DFT results

r²SCAN gives SrP2O6 (space group #14) a mean Bader charge (Sr) of 1.74 e, a mean Bader charge (P) of 3.86 e and a mean Bader charge (O) of -1.58 e.

r²SCAN predicts that GdH2 (space group #225) has a mean Bader charge (Gd) of 1.60 e and a mean Bader charge (H) of -0.80 e.

r²SCAN gives LuNiAl2 (space group #63) a mean Bader charge (Lu) of 1.51 e, a mean Bader charge (Ni) of -3.20 e and a mean Bader charge (Al) of 0.84 e.

r²SCAN predicts that Rb4Pa3UO12 (space group Im-3m) has a mean Bader charge (Rb) of 0.84 e, a mean Bader charge (Pa) of 2.96 e, a mean Bader charge (U) of 2.81 e and a mean Bader charge (O) of -1.25 e.

r2SCAN+rVV10 predicts that Rb3Ce2AcTe6 (space group #12) has a mean Bader charge (Rb) of 0.78 e, a mean Bader charge (Ce) of 1.73 e, a mean Bader charge (Ac) of 1.92 e and a mean Bader charge (Te) of -1.29 e.

r²SCAN predicts that Ba3Gd4O9 (space group R32) has a mean Bader charge (Ba) of 1.53 e, a mean Bader charge (Gd) of 2.07 e and a mean Bader charge (O) of -1.43 e.

r²SCAN gives Ac2O2S (space group #164) a mean Bader charge (Ac) of 2.18 e, a mean Bader charge (O) of -1.46 e and a mean Bader charge (S) of -1.44 e.

r2SCAN+U+rVV10 predicts that C6H20CuMnO16 (space group #2) has a mean Bader charge (Cu) of 1.30 e, a mean Bader charge (Mn) of 1.62 e, a mean Bader charge (H) of 0.53 e, a mean Bader charge (C) of 1.13 e and a mean Bader charge (O) of -1.27 e.

r²SCAN gives Sc4GeCBi (space group Cmcm) a mean Bader charge (Sc) of 1.55 e, a mean Bader charge (Ge) of -2.10 e, a mean Bader charge (C) of -2.29 e and a mean Bader charge (Bi) of -1.79 e.

r²SCAN predicts that ordered Hf0.5Ti1.5C (space group #164) has a mean Bader charge (Hf) of 0.84 e, a mean Bader charge (Ti) of 1.15 e and a mean Bader charge (C) of -2.15 e.

r2SCAN+U gives BaCo3V2O8(OH)2 (space group R-3m) a mean Bader charge (Ba) of 1.70 e, a mean Bader charge (Co) of 1.44 e, a mean Bader charge (V) of 2.27 e, a mean Bader charge (O) of -1.18 e and a mean Bader charge (H) of 0.65 e.

r²SCAN gives LaZrPt (space group #129) a mean Bader charge (La) of 1.20 e, a mean Bader charge (Zr) of 1.50 e and a mean Bader charge (Pt) of -2.70 e.

r2SCAN+rVV10 gives C7H5NO5Sr (space group #2) a mean Bader charge (Sr) of 1.71 e, a mean Bader charge (C) of 0.65 e, a mean Bader charge (O) of -1.29 e, a mean Bader charge (N) of -1.33 e and a mean Bader charge (H) of 0.31 e.

r²SCAN gives BaAuSi (space group #198) a mean Bader charge (Ba) of 1.26 e, a mean Bader charge (Au) of -1.28 e and a mean Bader charge (Si) of 0.02 e.

r²SCAN gives CaCu4Al6 (space group #187) a mean Bader charge (Ca) of 1.36 e, a mean Bader charge (Cu) of -2.22 e and a mean Bader charge (Al) of 1.25 e.

r²SCAN predicts that YZn3 (space group #63) has a mean Bader charge (Y) of 1.60 e and a mean Bader charge (Zn) of -0.53 e.

r2SCAN+rVV10 predicts that La8As3P3N (space group #166) has a mean Bader charge (La) of 1.59 e, a mean Bader charge (As) of -1.75 e, a mean Bader charge (P) of -1.82 e and a mean Bader charge (N) of -1.85 e.

r²SCAN predicts that ScZrAs2 (space group P4/mmm) has a mean Bader charge (Sc) of 1.64 e, a mean Bader charge (Zr) of 1.73 e and a mean Bader charge (As) of -1.69 e.

r²SCAN gives Ba3WO6 (space group #2) a mean Bader charge (Ba) of 1.58 e, a mean Bader charge (W) of 3.13 e and a mean Bader charge (O) of -1.31 e.

r²SCAN gives Zr2CoAl3 (space group #166) a mean Bader charge (Zr) of 1.15 e, a mean Bader charge (Co) of -1.78 e and a mean Bader charge (Al) of -0.17 e.

r²SCAN gives SrMg5Pt2 (space group #71) a mean Bader charge (Sr) of 1.38 e, a mean Bader charge (Mg) of 1.27 e and a mean Bader charge (Pt) of -3.87 e.

r²SCAN gives Y2PdAg (space group #11) a mean Bader charge (Y) of 1.62 e, a mean Bader charge (Pd) of -1.82 e and a mean Bader charge (Ag) of -1.43 e.

r²SCAN predicts that Na2UMo2O10 (space group P212121) has a mean Bader charge (Na) of 0.91 e, a mean Bader charge (U) of 3.11 e, a mean Bader charge (Mo) of 2.72 e and a mean Bader charge (O) of -1.04 e.

r²SCAN predicts that thortveitite-type Mg2As2O7 (space group C2/m) has a mean Bader charge (Mg) of 1.78 e, a mean Bader charge (As) of 2.92 e and a mean Bader charge (O) of -1.34 e.